At the WC level, LiCrSe$_2$ (lithium chromium selenide) (R$\bar{3}$m) (remark: other calculations of this phase find no net moment) shows a net magnetic moment per formula unit of 3.0 μB.
At the HSE06+D3 level, thorium nitride chloride (P4/nmm) shows a net magnetic moment per formula unit of 0.00 μB.
At the BEEF-vdW level, Fe5MnCoNi5 (Cm) (remark: another spin order may be lower) shows a net magnetic moment per formula unit of 20.52 μB.
At the r²SCAN level, Rb$_2$Pt(BrO$_3$)$_6$ (R$\bar{3}$) shows a net magnetic moment per formula unit of 0.00 μB.
According to r2SCAN+rVV10, Mn$_2$Zn$_3$Sb$_4$ (manganese zinc antimonide) (P$\bar{4}$m2) has a net magnetic moment per formula unit of 0.00 μB.
According to r²SCAN, CrAsS (Pca2$_1$) has a net magnetic moment per formula unit of 3.0 μB.
At the r²SCAN level, AgCuZnBr$_4$ (silver copper zinc bromide) (I$\bar{4}$) shows a net magnetic moment per formula unit of 0.00 μB.
According to r2SCAN+rVV10, TlAuTe3 (C2/c) has a net magnetic moment per formula unit of 0.00 μB.
At the r²SCAN level, Ti$_{10}$GeBi$_6$ (P$\bar{3}$1m) shows a net magnetic moment per formula unit of 0.45 μB.
According to r²SCAN, intermetallic Sr$_2$Pt$_2$Al (C2/c) has a net magnetic moment per formula unit of 0.00 μB.
At the r²SCAN level, ReOs$_3$Ir$_3$H$_6$ (rhenium osmium iridium hydride) (P6$_3$/m) shows a net magnetic moment per formula unit of 0.00 μB.
According to r²SCAN, ScZr$_3$O (scandium zirconium oxide) (Pm$\bar{3}$m) has a net magnetic moment per formula unit of 0.00 μB.